AgCd2AlS4 (I-42m, no. 121) by r2SCAN's bands fitted to HSE06's (with spin-orbit coupling) => energy gap Eg of the band structure used, at the HSE06+SOC level 2.50 eV
lead titanium oxide (P2/c, no. 13) by DFT-r2SCAN => theoretical minimum direct band gap with spin-orbit coupling 3.14 eV
Se2S (C2) by r2SCAN+rVV10 and r2SCAN (remark: signs depend on the cell's orientation) => piezoelectric constant e34 0.15 C m⁻², piezoelectric constant e36 0.03 C m⁻²
PtAu5Cu6 (Immm, no. 71) by DFT-r2SCAN => density of states within about 0.4 eV of the Fermi energy 0.255 states/eV per atom
La2YAlO6 (R-3) by DFT-r2SCAN => cell volume per atom 13.0 Å³ per atom
CuGa5Te8 (P-42m, no. 111), temp. 600 K by r2SCAN+rVV10 => lattice contribution to the thermal conductivity 2.3 W/(m·K), isotopically pure lattice thermal conductivity 2.3 W/(m·K), phonon thermal conductivity for a grain size of 100 nm 1.6 W/(m·K), thermal diffusivity α (lattice only) 1.6 mm²/s, heat capacity at constant volume (Cv) 1.38 MJ/(m³ K), specific-heat-weighted anharmonic phonon linewidth in percent of frequency 2.9
bcc sodium by DFT-HSE06 (remark: doubtful) => density of states within about 0.4 eV of the Fermi energy 0.488 states/eV per atom
Zr2VAl3 (R-3m, no. 166), ε_[0001] = +2.4%, uniaxial by DFT-PBEsol (remark: without LO-TO splitting) => highest Γ-point phonon frequency 471 cm^-1